With DFT-r2SCAN, we obtain for Ba2Mg4CoPt (Amm2) (Amm2 ordering, 44% unlike pairs) a density of electronic states g(E) within roughly 0.4 eV on either side of the Fermi level of 0.575 states/eV per atom, a degree of spin polarisation around EF of -6.51 %, a largest local magnetic moment (spin contribution) of 1.799 Bohr magnetons and a relative energy vs. the Amm2 ordering with 67% heteroatomic pairs of 4.656 meV atom⁻¹.

Calculations on KPdAu3C6N6 (P312) with DFT (LDA) (remark: doubtful: the average over energy may be far from the value at the Fermi level itself, and can even change the other way) yield a density of electronic states g(E) within roughly 0.4 eV on either side of the Fermi level of 0.330 states/eV per atom.

Calculations on a neutral Pt antisite on the Si site (5-fold site) in Sr2Pt4Si3 (C2) (36-atom host supercell) with DFT-r2SCAN yield a density of electronic states g(E) within roughly 0.4 eV on either side of the Fermi level of 0.468 states/eV per atom.

Calculations on CSi3 (P2/m) with GFN1-xTB (tight binding) yield a density of electronic states g(E) within roughly 0.4 eV on either side of the Fermi level of 0.140 states/eV per atom and an ω_max(Γ) of the simulation cell of 694.4 1/cm.

With HSE03, we obtain for VRu8 (I4/mmm) a density of electronic states g(E) within roughly 0.4 eV on either side of the Fermi level of 0.953 states/eV per atom.

With HISS, we obtain for D88 Zr5Si3 a density of electronic states g(E) within roughly 0.4 eV on either side of the Fermi level of 0.352 states/eV per atom.

With DFT-r2SCAN, we obtain for Cd2SnS3 (Immm) a density of electronic states g(E) within roughly 0.4 eV on either side of the Fermi level of 0.091 states/eV per atom, a shear modulus (VRH average) of 32.33 GPa, a modulus of elasticity (Hill average) of 84.27 GPa, an ω_max(Γ) of the simulation cell of 254.2 1/cm, a polycrystalline Poisson's ratio ν (Hill average) of 0.303 and a polycrystalline longitudinal elastic wave velocity vl of 4.517 km/s.

Calculations on Ti2NbVO8 (P2/m) (biaxially strained by +1.5% in the (001) plane) with DFT-PBEsol yield a density of electronic states g(E) within roughly 0.4 eV on either side of the Fermi level of 0.359 states/eV per atom, a degree of spin polarisation around EF of 72.21 %, a largest local magnetic moment (spin contribution) of 1.544 Bohr magnetons, an E_strained − E_unstrained of 3.978 meV atom⁻¹ and an average in-plane stress (tensile positive) of 4.266 GPa.

Calculations on Ti2Co5NiAl4 (I4/mmm) (+1.5% uniaxial strain along [001]) with DFT-r2SCAN yield a density of electronic states g(E) within roughly 0.4 eV on either side of the Fermi level of 0.692 states/eV per atom, an E_strained − E_unstrained of 1.472 meV atom⁻¹ and a tension-positive uniaxial stress of 1.817 GPa.

Calculations on ordered Hf0.375Zr0.5Ti0.125N (P3m1) with HISS yield a density of electronic states g(E) within roughly 0.4 eV on either side of the Fermi level of 0.198 states/eV per atom.

With DFT-HSE06, we obtain for Ba2ZnGa4Ge3 (P-4m2) a density of electronic states g(E) within roughly 0.4 eV on either side of the Fermi level of 0.234 states/eV per atom.

With DFT-PBEsol, we obtain for W2MnPtNi2 (P4mm) (+1.6% biaxial strain in the (100) plane, other dimensions held) a density of electronic states g(E) within roughly 0.4 eV on either side of the Fermi level of 0.922 states/eV per atom, a largest local magnetic moment (spin contribution) of 2.856 Bohr magnetons, an E_strained − E_unstrained of 11.85 meV atom⁻¹ and an average in-plane stress (tensile positive) of 8.709 GPa.

Calculations on a neutral C interstitial in HfTi2Ge2 (P4/mbm) (30-atom cell) with HISS yield a density of electronic states g(E) within roughly 0.4 eV on either side of the Fermi level of 0.425 states/eV per atom.

With GAM, we obtain for a Pd-for-Au substitution (8-fold site) in Ca2Au3Zn4Sn (C222) (sublattice concentration 1/9) a density of electronic states g(E) within roughly 0.4 eV on either side of the Fermi level of 0.409 states/eV per atom.

Calculations on SrIn5 (F-43m) with DFT-r2SCAN yield a density of electronic states g(E) within roughly 0.4 eV on either side of the Fermi level of 0.524 states/eV per atom.

Calculations on Sr2AgPdNi7Au (P-6m2) with PBEsol+SOC yield a density of electronic states g(E) within roughly 0.4 eV on either side of the Fermi level of 1.215 states/eV per atom, a largest local magnetic moment (spin contribution) of 0.472 Bohr magnetons and a largest absolute orbital contribution to an atom's magnetic moment of 0.052 Bohr magnetons.

With r²SCAN+rVV10, we obtain for HfScIr2 (Pm-3m) a density of electronic states g(E) within roughly 0.4 eV on either side of the Fermi level of 0.673 states/eV per atom and a ΔE relative to the Fm-3m configuration of 3.845 meV atom⁻¹.

Calculations on CdRu2P (Cmcm) with DFT (LDA) yield a density of electronic states g(E) within roughly 0.4 eV on either side of the Fermi level of 0.679 states/eV per atom.

Calculations on Ga7P3N3Sb (R3m) with WC yield a density of electronic states g(E) within roughly 0.4 eV on either side of the Fermi level of 0.116 states/eV per atom.

With DFT-HSE06, we obtain for Mg2NbIn (P4/mmm) a density of electronic states g(E) within roughly 0.4 eV on either side of the Fermi level of 0.281 states/eV per atom.

Calculations on Rh3Co7 (P-6m2) with optB88-vdW yield a density of electronic states g(E) within roughly 0.4 eV on either side of the Fermi level of 1.232 states/eV per atom, a degree of spin polarisation around EF of -14.08 % and a largest local magnetic moment (spin contribution) of 1.719 Bohr magnetons.

With BLYP, we obtain for ScHfRuCo (F-43m) a density of electronic states g(E) within roughly 0.4 eV on either side of the Fermi level of 0.513 states/eV per atom.

Calculations on Fe5NiB6 (Amm2) with HSE12 yield a density of electronic states g(E) within roughly 0.4 eV on either side of the Fermi level of 0.205 states/eV per atom, a degree of spin polarisation around EF of -28.71 % and a largest local magnetic moment (spin contribution) of 2.609 Bohr magnetons.

Calculations on Ca2Zn3InGa4 (C222) with DFT-r2SCAN yield a density of electronic states g(E) within roughly 0.4 eV on either side of the Fermi level of 0.285 states/eV per atom.